Calculated properties

compound; symmetry; system; method; remark; result
TiFe₄Ga; F4̄3m, no. 216; -; PBEsol; -; "electronic mean free path λ at T = 300 K weighted by contribution to the current 5.6 nm; conductivity spin polarization (σ_maj − σ_min)/(σ_maj + σ_min) 14 %"
Na₄PuO₄(OH)₃·2H₂O; P1̄, no. 2; -; r²SCAN shifted to the HSE06 gap; -; "refractive index (589 nm, 27° from c) 1.61; refractive index at 589 nm for light polarized at 62° to b 1.78; refractive index at 589 nm in a direction 31° from the a axis 1.80"
Zr₄TiAlSi₂N; C2/m, no. 12; -; r2SCAN; -; magnetization M 0.00 μB/atom
a-Al₂O₃ with a CaLa metal gate; -; -; r²SCAN with HSE06 band edges; "a learned potential made the glass; doubtful"; p-SBH 5.04 eV
AgGaSnS4; I-4; -; r²SCAN+rVV10; -; "electron DOS mass mde 0.26 mₑ; conduction-band effective DOS at 300 K 3.3e+18 cm⁻³; spacing of the two lowest CBs 1.58 eV; hole effective mass 2.1 mₑ; valence band DOS mass 9.3 mₑ; valence-band effective DOS at 300 K 7.1e+20 cm⁻³"
FeCoRuSi; F-43m; -; r2SCAN; -; density ρ 8.50 g/cm^3
Ir₃Si₂; P3̄m1, no. 164; (112̄0) face, film thickness 4.0 Å; r2SCAN; -; "average nearest-neighbor distance ⟨dNN⟩ 2.389 angstrom; vertical distance between the film's topmost and bottommost nuclei 2.011 angstrom; minimum nearest-neighbour distance 2.374 angstrom"
NaCuTiS3; Pnma; Cu vacancy, in the growth that favours it most; r²SCAN with HSE06 band edges; further charges may be stable; ΔHf (EF = E_VBM + Eg/2) 0.07 eV
CePtGa; Pnma, no. 62; -; r2SCAN; -; "gallium electric field gradient (Vzz) 5.90 ×10²¹ V/m²; electric field gradient asymmetry η at the gallium nucleus 0.33; Ga quadrupolar coupling constant CQ (absolute value) 24.4 MHz; highest ν_NQR(Ga) 12.4 MHz"
Th4PSe2S; P2/m; -; r²SCAN+rVV10; -; density of states at the Fermi level with spin-orbit coupling 0.57 per eV per atom
Ba₅As₂O₂; Ima2, no. 46; -; r²SCAN and r²SCAN+rVV10; -; static dielectric constant 22.3
MgAgAl; Cmcm, no. 63; -; HSE06; -; calculated band gap 0.00 eV
CuMg2InS4; Pmn21; -; r²SCAN+rVV10; -; "G-modulus 22 GPa; Young's modulus 60 GPa"
VTeI; P2₁/m, no. 11; 2D form, 2L; PET-OMat-S+D3(BJ) (machine-learned potential); -; energy of cleavage 0.43 J m⁻²
rock-salt titanium(III) nitride; Fm3̄m, no. 225; +1.5% biaxial (001) strain at constant perpendicular cell length; HSE06; -; "density of states within about 0.2 eV of the Fermi energy 0.343 states/eV per atom; average electron speed at the Fermi level 8.800 10⁵ m/s"
BaMg₂Si₂; P2₁/m, no. 11; -; r2SCAN; -; "ε2 at 3 eV excluding the intraband (Drude) term 21; ε2 at 5 eV excluding the intraband (Drude) term 5.8"